DFT results

When Cu5Au2Zn2 (C2, no. 5) is calculated with r2SCAN, the plasma frequency is 6.91 eV, the √⟨v_F²⟩ is 9.64 ×10⁵ m/s, the resistivity–mean free path product (ρλ) is 10.3 ×10⁻¹⁶ Ω m², the minimum unscreened plasma frequency is 6.46 eV, the maximum Drude plasma frequency is 7.16 eV and the ρ_0λ along the best axis is 9.65 ×10⁻¹⁶ Ω m².
When Cu2MgSbSe4 (I-42m, no. 121) is calculated with r²SCAN+rVV10, the plasma frequency is 1.81 eV, the √⟨v_F²⟩ is 2.60 ×10⁵ m/s, the resistivity–mean free path product (ρλ) is 40.8 ×10⁻¹⁶ Ω m², the minimum unscreened plasma frequency is 1.24 eV, the maximum Drude plasma frequency is 2.04 eV and the ρ_0λ along the best axis is 33.2 ×10⁻¹⁶ Ω m².
When NiRu2Al3 (Cmmm, no. 65) is calculated with r2SCAN, the plasma frequency is 4.93 eV, the √⟨v_F²⟩ is 7.36 ×10⁵ m/s, the resistivity–mean free path product (ρλ) is 15.3 ×10⁻¹⁶ Ω m², the minimum unscreened plasma frequency is 4.14 eV, the maximum Drude plasma frequency is 5.57 eV and the ρ_0λ along the best axis is 12.2 ×10⁻¹⁶ Ω m².
When La6RuAg2 (P21/c, no. 14) is calculated with r2SCAN, the plasma frequency is 1.87 eV, the √⟨v_F²⟩ is 2.12 ×10⁵ m/s, the resistivity–mean free path product (ρλ) is 31.9 ×10⁻¹⁶ Ω m², the minimum unscreened plasma frequency is 1.63 eV, the maximum Drude plasma frequency is 2.17 eV and the ρ_0λ along the best axis is 25.0 ×10⁻¹⁶ Ω m².
When RhPt2Ge3 (R-3c, no. 167) is calculated with r2SCAN, the plasma frequency is 6.59 eV, the √⟨v_F²⟩ is 8.45 ×10⁵ m/s, the resistivity–mean free path product (ρλ) is 10.1 ×10⁻¹⁶ Ω m², the minimum unscreened plasma frequency is 5.54 eV, the maximum Drude plasma frequency is 7.06 eV and the ρ_0λ along the best axis is 8.87 ×10⁻¹⁶ Ω m².
When Ru2ZrIn (Fm-3m) is calculated with r2SCAN, the plasma frequency is 4.28 eV, the √⟨v_F²⟩ is 3.48 ×10⁵ m/s and the resistivity–mean free path product (ρλ) is 10.1 ×10⁻¹⁶ Ω m².
We ran r2SCAN on HfNi9Ge2 (P4/mmm, no. 123) and found that its plasma frequency is 2.10 eV, its √⟨v_F²⟩ is 2.10 ×10⁵ m/s, its resistivity–mean free path product (ρλ) is 27.8 ×10⁻¹⁶ Ω m², its minimum unscreened plasma frequency is 2.03 eV, its maximum Drude plasma frequency is 2.13 eV and its ρ_0λ along the best axis is 27.8 ×10⁻¹⁶ Ω m².
We ran r2SCAN on Ti2Mn2RhIrAl2 (P-4m2, no. 115) and found that its plasma frequency is 0.91 eV, its √⟨v_F²⟩ is 1.43 ×10⁵ m/s, its resistivity–mean free path product (ρλ) is 102 ×10⁻¹⁶ Ω m², its minimum unscreened plasma frequency is 0.80 eV, its maximum Drude plasma frequency is 1.09 eV and its ρ_0λ along the best axis is 75.3 ×10⁻¹⁶ Ω m².
When La2MgPd4Si3 (P-4m2, no. 115) is calculated with r2SCAN, the plasma frequency is 3.78 eV, the √⟨v_F²⟩ is 5.00 ×10⁵ m/s, the resistivity–mean free path product (ρλ) is 18.0 ×10⁻¹⁶ Ω m², the minimum unscreened plasma frequency is 2.37 eV, the maximum Drude plasma frequency is 4.32 eV and the ρ_0λ along the best axis is 14.2 ×10⁻¹⁶ Ω m².
We ran r2SCAN on BaYPd2Ga2 (P-3m1, no. 164) and found that its plasma frequency is 4.25 eV, its √⟨v_F²⟩ is 4.97 ×10⁵ m/s, its resistivity–mean free path product (ρλ) is 15.0 ×10⁻¹⁶ Ω m², its minimum unscreened plasma frequency is 2.28 eV, its maximum Drude plasma frequency is 4.95 eV and its ρ_0λ along the best axis is 11.7 ×10⁻¹⁶ Ω m².
We ran r2SCAN on LaPdPtGe2 (P4/nmm, no. 129) and found that its plasma frequency is 4.40 eV, its √⟨v_F²⟩ is 5.48 ×10⁵ m/s, its resistivity–mean free path product (ρλ) is 14.5 ×10⁻¹⁶ Ω m², its minimum unscreened plasma frequency is 2.15 eV, its maximum Drude plasma frequency is 5.17 eV and its ρ_0λ along the best axis is 10.7 ×10⁻¹⁶ Ω m².
We ran r2SCAN on La6IrPt5 (C2/m, no. 12) and found that its plasma frequency is 4.54 eV, its √⟨v_F²⟩ is 6.43 ×10⁵ m/s, its resistivity–mean free path product (ρλ) is 16.5 ×10⁻¹⁶ Ω m², its minimum unscreened plasma frequency is 4.30 eV, its maximum Drude plasma frequency is 4.71 eV and its ρ_0λ along the best axis is 15.7 ×10⁻¹⁶ Ω m².
When Zr6RhAs2 (P-62m) is calculated with r2SCAN, the plasma frequency is 3.31 eV, the √⟨v_F²⟩ is 3.37 ×10⁵ m/s, the resistivity–mean free path product (ρλ) is 15.8 ×10⁻¹⁶ Ω m², the minimum unscreened plasma frequency is 2.38 eV, the maximum Drude plasma frequency is 4.64 eV and the ρ_0λ along the best axis is 8.31 ×10⁻¹⁶ Ω m².
When Sc4ZrPd (P4/mmm) is calculated with r2SCAN, the plasma frequency is 3.11 eV, the √⟨v_F²⟩ is 2.97 ×10⁵ m/s, the resistivity–mean free path product (ρλ) is 16.1 ×10⁻¹⁶ Ω m², the minimum unscreened plasma frequency is 1.66 eV, the maximum Drude plasma frequency is 3.62 eV and the ρ_0λ along the best axis is 12.3 ×10⁻¹⁶ Ω m².
We ran r2SCAN on SmCoGe2 (Cmcm, no. 63) and found that its plasma frequency is 4.49 eV, its √⟨v_F²⟩ is 5.66 ×10⁵ m/s, its resistivity–mean free path product (ρλ) is 14.1 ×10⁻¹⁶ Ω m², its minimum unscreened plasma frequency is 2.65 eV, its maximum Drude plasma frequency is 5.48 eV and its ρ_0λ along the best axis is 9.68 ×10⁻¹⁶ Ω m².
When Pa3Be2Si4 (C2/m, no. 12) is calculated with r2SCAN, the plasma frequency is 3.12 eV, the √⟨v_F²⟩ is 2.90 ×10⁵ m/s, the resistivity–mean free path product (ρλ) is 15.8 ×10⁻¹⁶ Ω m², the minimum unscreened plasma frequency is 2.77 eV, the maximum Drude plasma frequency is 3.31 eV and the ρ_0λ along the best axis is 14.4 ×10⁻¹⁶ Ω m².
We ran r²SCAN+rVV10 on YScSbSe (R3m, no. 160) and found that its plasma frequency is 2.47 eV, its √⟨v_F²⟩ is 3.52 ×10⁵ m/s, its resistivity–mean free path product (ρλ) is 30.0 ×10⁻¹⁶ Ω m², its minimum unscreened plasma frequency is 1.98 eV, its maximum Drude plasma frequency is 2.69 eV and its ρ_0λ along the best axis is 26.0 ×10⁻¹⁶ Ω m².
We ran r2SCAN on ScCrIr4Ga2 (P4/mmm, no. 123) and found that its plasma frequency is 3.73 eV, its √⟨v_F²⟩ is 4.99 ×10⁵ m/s, its resistivity–mean free path product (ρλ) is 18.6 ×10⁻¹⁶ Ω m², its minimum unscreened plasma frequency is 1.76 eV, its maximum Drude plasma frequency is 5.95 eV and its ρ_0λ along the best axis is 7.83 ×10⁻¹⁶ Ω m².
We ran r2SCAN on Au2PtAl (P4mm, no. 99) and found that its plasma frequency is 6.91 eV, its √⟨v_F²⟩ is 10.3 ×10⁵ m/s, its resistivity–mean free path product (ρλ) is 11.2 ×10⁻¹⁶ Ω m², its minimum unscreened plasma frequency is 6.40 eV, its maximum Drude plasma frequency is 7.84 eV and its ρ_0λ along the best axis is 9.56 ×10⁻¹⁶ Ω m².
We ran r2SCAN on In7Sn4Bi (C2/m) and found that its plasma frequency is 6.83 eV, its √⟨v_F²⟩ is 10.1 ×10⁵ m/s, its resistivity–mean free path product (ρλ) is 11.4 ×10⁻¹⁶ Ω m², its minimum unscreened plasma frequency is 6.06 eV, its maximum Drude plasma frequency is 7.89 eV and its ρ_0λ along the best axis is 8.61 ×10⁻¹⁶ Ω m².
When Hf2NbC3 (Pnma, no. 62) is calculated with r2SCAN, the plasma frequency is 4.47 eV, the √⟨v_F²⟩ is 6.40 ×10⁵ m/s, the resistivity–mean free path product (ρλ) is 16.4 ×10⁻¹⁶ Ω m², the minimum unscreened plasma frequency is 4.00 eV, the maximum Drude plasma frequency is 4.88 eV and the ρ_0λ along the best axis is 14.0 ×10⁻¹⁶ Ω m².
We ran r2SCAN on Hf2TiNi4Ge4 (Immm, no. 71) and found that its plasma frequency is 1.95 eV, its √⟨v_F²⟩ is 2.62 ×10⁵ m/s, its resistivity–mean free path product (ρλ) is 43.3 ×10⁻¹⁶ Ω m², its minimum unscreened plasma frequency is 1.32 eV, its maximum Drude plasma frequency is 2.33 eV and its ρ_0λ along the best axis is 35.4 ×10⁻¹⁶ Ω m².
When InTi3S6 (R-3, no. 148) is calculated with r2SCAN, the plasma frequency is 2.16 eV, the √⟨v_F²⟩ is 3.35 ×10⁵ m/s, the resistivity–mean free path product (ρλ) is 36.5 ×10⁻¹⁶ Ω m², the minimum unscreened plasma frequency is 0.71 eV, the maximum Drude plasma frequency is 2.60 eV and the ρ_0λ along the best axis is 25.4 ×10⁻¹⁶ Ω m².
We ran r2SCAN on LaCuGe (P63/mmc, no. 194) and found that its plasma frequency is 1.86 eV, its √⟨v_F²⟩ is 3.85 ×10⁵ m/s, its resistivity–mean free path product (ρλ) is 62.3 ×10⁻¹⁶ Ω m², its minimum unscreened plasma frequency is 1.03 eV, its maximum Drude plasma frequency is 2.16 eV and its ρ_0λ along the best axis is 48.1 ×10⁻¹⁶ Ω m².
When In2SnBi2 (C2/m) is calculated with r²SCAN+rVV10, the plasma frequency is 7.96 eV, the √⟨v_F²⟩ is 12.2 ×10⁵ m/s, the resistivity–mean free path product (ρλ) is 9.89 ×10⁻¹⁶ Ω m², the minimum unscreened plasma frequency is 7.72 eV, the maximum Drude plasma frequency is 8.08 eV and the ρ_0λ along the best axis is 9.64 ×10⁻¹⁶ Ω m².
We ran r2SCAN on VNi14Al (P4/mmm, no. 123) and found that its plasma frequency is 3.22 eV, its √⟨v_F²⟩ is 1.98 ×10⁵ m/s, its resistivity–mean free path product (ρλ) is 13.1 ×10⁻¹⁶ Ω m², its minimum unscreened plasma frequency is 2.71 eV, its maximum Drude plasma frequency is 3.44 eV and its ρ_0λ along the best axis is 12.3 ×10⁻¹⁶ Ω m².
When Rh2Be7 (Cmcm, no. 63) is calculated with r2SCAN, the plasma frequency is 4.83 eV, the √⟨v_F²⟩ is 4.97 ×10⁵ m/s, the resistivity–mean free path product (ρλ) is 11.5 ×10⁻¹⁶ Ω m², the minimum unscreened plasma frequency is 3.51 eV, the maximum Drude plasma frequency is 5.46 eV and the ρ_0λ along the best axis is 9.24 ×10⁻¹⁶ Ω m².
We ran r2SCAN on Mg2RhAu5 (Pbam, no. 55) and found that its plasma frequency is 4.01 eV, its √⟨v_F²⟩ is 6.93 ×10⁵ m/s, its resistivity–mean free path product (ρλ) is 24.4 ×10⁻¹⁶ Ω m², its minimum unscreened plasma frequency is 3.72 eV, its maximum Drude plasma frequency is 4.36 eV and its ρ_0λ along the best axis is 20.0 ×10⁻¹⁶ Ω m².
When Y3Ni6Ge2 (Im-3m, no. 229) is calculated with r2SCAN, the plasma frequency is 1.34 eV, the √⟨v_F²⟩ is 2.10 ×10⁵ m/s and the resistivity–mean free path product (ρλ) is 63.8 ×10⁻¹⁶ Ω m².
We ran r2SCAN on LuBe13 (Fm-3c) and found that its plasma frequency is 4.29 eV, its √⟨v_F²⟩ is 6.14 ×10⁵ m/s and its resistivity–mean free path product (ρλ) is 17.4 ×10⁻¹⁶ Ω m².
When CaY4Al5 (P4/mmm, no. 123) is calculated with r2SCAN, the plasma frequency is 3.42 eV, the √⟨v_F²⟩ is 5.15 ×10⁵ m/s, the resistivity–mean free path product (ρλ) is 24.2 ×10⁻¹⁶ Ω m², the minimum unscreened plasma frequency is 2.61 eV, the maximum Drude plasma frequency is 3.76 eV and the ρ_0λ along the best axis is 19.6 ×10⁻¹⁶ Ω m².
We ran r2SCAN on SrAg2MnS4 (I-42m, no. 121) and found that its plasma frequency is 1.56 eV, its √⟨v_F²⟩ is 2.43 ×10⁵ m/s, its resistivity–mean free path product (ρλ) is 55.8 ×10⁻¹⁶ Ω m², its minimum unscreened plasma frequency is 1.22 eV, its maximum Drude plasma frequency is 1.71 eV and its ρ_0λ along the best axis is 47.6 ×10⁻¹⁶ Ω m².